When C4Si3Sn in No. 38 is calculated with PBEsol, the volume of the conventional unit cell is 186.3 Å³ and the number of formula units Z is 2.
When AsNiU in No. 194 is calculated with r2SCAN, the cell volume (Z = 2) is 112.3 Å³.
When MoP4V3 in No. 187 is calculated with r2SCAN, the unit cell volume is 108.5 Å³ and the number of formula units Z is 1.
When AuCu in No. 51 is calculated with EAM (force field), the unit cell volume is 57.65 Å³ and the number of formula units Z is 2.
We ran HSE06+D3 on CdInPS in No. 160 and found that its volume of the conventional unit cell (hexagonal axes, 12 atoms) is 295.8 Å³.
We ran PET-OMat (a learned potential that was trained on PBE), at its own relaxed structure and not DFT's on C15 GdIr2 and found that its unit-cell volume (Z = 8) is 440.9 Å³ and its volume per atom is 18.37 Å³.
When PdSi4TaTi2 in No. 47 is calculated with MS2, the volume of the conventional unit cell is 116.7 Å³ and the number of atoms in the cell is 8.
We ran r2SCAN on Ag2CuHf in No. 129 and found that its cell volume is 135.8 Å³, its number of formula units Z is 2 and its volume per atom is 16.98 Å³.